DFT results

Within r2SCAN with HSE06 band edges, Co_{Ti} in N6Sr5Ti2 (space group C2/c) (remark: further charges may be stable) is found to have a transition level above valence band (+2/+1) of 0.46 eV, a transition level below conduction band (+2/+1) of 2.13 eV, a transition level above valence band (+1/0) of 0.90 eV, a transition level below conduction band (+1/0) of 1.69 eV, a transition level above valence band (0/-1) of 1.55 eV and a transition level below conduction band (0/-1) of 1.04 eV. KLi2SbS4 (space group I-42m) was studied in DFT (PBEsol) (remark: without LO-TO splitting), where its highest zone-center phonon frequency equals 373 cm-1. AgCu2Sn4 (space group R-3m) was studied in r2SCAN meta-GGA, where its density equals 7.883 g/cm³, its mean distance to the nearest neighbour equals 2.712 Å, its lattice constant a equals 4.367 Å, its lattice constant c equals 27.16 Å and its mean distance from the Ag site to its 8 nearest neighbours equals 2.857 Å. Al4NiPtRu2 (space group R-3m) was studied in r2SCAN+rVV10, where its calculated band gap equals 0.00 eV. BeOsSn (space group I4mm) was studied in PET-OMat-S (machine-learned potential), where its elastic constant C44 equals 93.72 GPa, its Poisson's ratio (Hill average) equals 0.234, its longitudinal speed of sound in a polycrystal equals 4.720 km/s, its transverse speed of sound in a polycrystal equals 2.783 km/s and its elastic Debye temperature equals 374.4 K. orthorhombic ThS2(001) grown on trigonal HfS2(0001) was studied in r2SCAN+rVV10 with HSE06 band edges, where its valence offset (film less substrate) equals 1.37 eV and its conduction offset (film less substrate) equals 1.17 eV. SrHo2S4 (space group Pnma) (at 300 K) was studied in r2SCAN meta-GGA, where its median speed (heat carriers along the best direction) equals 1.6 km/s and its median lifetime (heat carriers along the best direction) equals 9.2 ps. Within PBEsol+DMFT, IrNiO4(110) (space group I41md) (8.8 Å film) is found to have a largest lasting moment of a d shell in the paramagnet of 0.653 μB, a largest instantaneous moment of a d shell of 1.405 μB and a mass enhancement of the quasiparticles of 1.435. CsLuO8Te3 (space group R-3) was studied in r2SCAN meta-GGA, where its mean Bader basin volume (Cs) equals 35.4 Å³, its mean Bader basin volume (Lu) equals 12.1 Å³, its mean Bader basin volume (Te) equals 17.0 Å³ and its mean Bader basin volume (O) equals 15.6 Å³. Fm-3m LiCl(100) on F-43m BN(100) was studied in r2SCAN+rVV10 with HSE06 band edges, where its valence offset (film less substrate) equals -2.28 eV and its conduction offset (film less substrate) equals -0.177 eV. Within r2SCAN+rVV10, MnNiRb2S4 (space group Fddd) is found to have a nearest neighbours (Mn–S) of 2.18 Å, a nearest neighbours (Ni–S) of 2.20 Å and a nearest neighbours (Rb–S) of 3.40 Å. Within r2SCAN meta-GGA, Ru4O9 (space group C2/c) is found to have a largest atomic moment of 0.88 μB, a magnetisation of 0.00 T, a size of the spin polarisation at Fermi level of 0.00 % and a lead of parallel spins over the best other order of -54 meV per magnetic atom. Within r2SCAN+rVV10, Ba5Ca8Si8Sr3 (space group P4mm) is found to have a shear modulus of 18 GPa and a Young's modulus of 47 GPa. the HfSe2/MoTeSe vdW heterojunction was studied in r2SCAN+rVV10 with HSE06 band edges, where its electron barrier from the lower sheet into the upper equals -0.555 eV. Co_{Al} (11-fold site) in Al3Ir (space group P63/mmc) (4.17% Co) was studied in HSE06 hybrid DFT, where its density of states within about 0.4 eV of the Fermi level equals 0.150 states/eV per atom. Cu2Ga2S3Se (space group C2) was studied in r2SCAN + SOC (remark: The undoped crystal's own electrons and holes change the coefficient by 10 μV/K or more up to 10¹⁸ per cm³ at 900 K, and the second set's often at heavier doping and lower temperature too. Those values hang on the gap, and on giving electrons and holes the same relaxation time. r2SCAN usually makes a gap too narrow. HSE06 gives these bands a gap of 1.93 eV), where its undoped Seebeck coefficient (600 K) equals -626 μV/K and its undoped Seebeck coefficient (900 K) equals -420 μV/K. Within r2SCAN meta-GGA, CoMg3Sc4 (space group P4/mmm) is found to have a magnetisation of 0.064 T and a spin polarisation at Fermi level of 32 %. Within r2SCAN+rVV10, AsCdLaO (space group P4/nmm) is found to have a density of 6.95 g/cm³ and a cohesive energy of 4.91 eV/atom. Rb2S8U3Zn (space group R3m) was studied in r2SCAN+rVV10, where its nearest neighbours (Zn–S) equals 2.31 Å, its nearest neighbours (U–S) equals 2.63 Å and its nearest neighbours (Rb–S) equals 3.18 Å. Within r2SCAN meta-GGA, Ni12P7Pr2 (space group P-6) is found to have a resistivity times mean free path along worst axis of 56.4 ×10⁻¹⁶ Ω m². The (11-20) surface of Zn5Se4S (space group R3m) (ending in Zn5Se4S over Zn5Se4S) was studied in r2SCAN meta-GGA, where its tensile surface stress averaged over directions equals 0.3 N/m. NiPdY2 (space group P21/m) was studied in r2SCAN meta-GGA, where its plasma frequency equals 4.29 eV, its rms Fermi velocity equals 4.69 ×10⁵ m/s, its resistivity times mean free path equals 13.1 ×10⁻¹⁶ Ω m², its lowest plasma frequency equals 3.29 eV, its highest plasma frequency equals 5.14 eV and its resistivity times mean free path along best axis equals 9.30 ×10⁻¹⁶ Ω m². Within r2SCAN meta-GGA, V_{S}^× in As3SSc4 (space group Cmmm) (32-atom cell, from the pure elements) is found to have a formation energy of 4.83 eV. Within PET-MAD-S 1.6 (machine-learned potential), a two-dimensional structure of Cl2Mg (remark: without LO-TO splitting) is found to have a highest zone-center phonon frequency of 390 cm-1. N_{S} in Li4P2S6 (space group P-3m1) (site 6i at 0.44 0.56 0.75) was studied in r2SCAN with HSE06 band edges, where its unpaired electrons (charge +2) equals 1, its unpaired electrons (charge +1) equals 0.00, its unpaired electrons (charge 0) equals 1 and its unpaired electrons (charge -1) equals 0.00. P6Pd20Y3 (space group Fm-3m) was studied in r2SCAN meta-GGA, where its plasma energy equals 2.9 eV, its root mean square Fermi speed equals 0.33 ×10⁶ m/s, its states of both spins at Fermi level equals 0.46 per eV per atom, its electron phonon coupling lambda equals 0.52, its transport electron phonon coupling equals 0.53 and its phonon energy below which half of the transport coupling lies equals 11 meV. Within r2SCAN+rVV10, AuBaBi2Ir (space group P21/m) is found to have a formation energy of -0.46 eV/atom. Within r2SCAN+rVV10, Ce3NpS8Tl4 (space group R-3m) is found to have an electrons per atom (filled shells, Tl 6s) of 1.9, a band centre from the valence band top (filled shells, Tl 6s) of -5.32 eV, an electrons per atom (filled shells, Tl 6p) of 0.9, an electrons per atom (filled shells, Ce 5d) of 1.7, an electrons per atom (filled shells, Ce 4f) of 1.2 and a band centre from the valence band top (filled shells, Ce 4f) of -0.30 eV. Within TASK, Cu2In2S4Ti (space group P42/mcm) is found to have a calculated excess of the least direct gap over the band gap in TASK of 0.24 eV. ordered Ba0.5Sr2.5Au2 (space group C2/m) was studied in r2SCAN meta-GGA, where its bulk modulus equals 28 GPa. largely disordered Hf3Rh on amorphous Al2O3 with 4.5 O/nm² between them was studied in r2SCAN with HSE06 band edges (remark: a learned potential made the glass; doubtful), where its hole barrier equals 4.952 eV. CrO9Sr3V2 (space group P-3m1) was studied in r2SCAN+U, where its density equals 5.48 g/cm³.